First-principles data

r2SCAN+rVV10 shifted to the HSE06 gap predicts that KCuOsCl6 (space group No. 5) has a refractive index at long wavelengths of 2.60, an electronic permittivity of 6.74, a birefringence at long wavelengths of 1.280, a birefringence at 589 nm of 1.683 and an onset of direct absorption at 1 per μm of 1.07 eV. r2SCAN shifted to the HSE06 gap gives Cs3Re2OF10 (space group I4/mmm) a refractive index at long wavelengths of 1.68, an electronic permittivity of 2.84, a refractive index at 589 nm of 1.80, a birefringence at long wavelengths of 0.451, a birefringence at 589 nm of 0.697 and an onset of direct absorption at 1 per μm of 3.07 eV. r2SCAN+rVV10 shifted to the HSE06 gap gives C14H20FNOS (space group No. 4) a refractive index at long wavelengths of 1.67, an electronic permittivity of 2.80, a refractive index at 589 nm of 1.70, a birefringence at long wavelengths of 0.087, a birefringence at 589 nm of 0.096 and a Abbe number of 38. r2SCAN shifted to the HSE06 gap gives Na4Ag3PbF12 (space group Im-3) a refractive index at long wavelengths of 1.65, an electronic permittivity of 2.74, a refractive index at 589 nm of 1.69, a Abbe number of 25, an onset of direct absorption at 1 per μm of 3.77 eV and a calculated onset above band gap of 0.72 eV. r2SCAN+rVV10 shifted to the HSE06 gap gives Ba2ScAlTe5 (space group No. 36) a refractive index at long wavelengths of 2.67, an electronic permittivity of 7.14, a refractive index at 589 nm of 3.07, a birefringence at long wavelengths of 0.072, a birefringence at 589 nm of 0.216 and an onset of direct absorption at 1 per μm of 2.05 eV. r2SCAN+U shifted to the HSE06 gap predicts that CsNaWF6 (space group P-31c) has a refractive index at long wavelengths of 1.45, an electronic permittivity of 2.11, a refractive index at 589 nm of 1.47, a birefringence at long wavelengths of 0.007, a birefringence at 589 nm of 0.005 and an onset of direct absorption at 1 per μm of 6.09 eV. r2SCAN shifted to the HSE06 gap predicts that Mg3Ga2Cr12Se24 (space group I-4m2) has a refractive index at long wavelengths of 3.01, an electronic permittivity of 9.04, a refractive index at 589 nm of 3.57, a birefringence at long wavelengths of 0.010, a birefringence at 589 nm of 0.077 and an onset of direct absorption at 1 per μm of 1.41 eV. r2SCAN+U shifted to the HSE06 gap predicts that Mn2Ti3O8 (space group C2/m) has a refractive index at long wavelengths of 2.21, an electronic permittivity of 4.87, a refractive index at 589 nm of 2.30, a birefringence at long wavelengths of 0.109, a birefringence at 589 nm of 0.122 and a Abbe number of 17.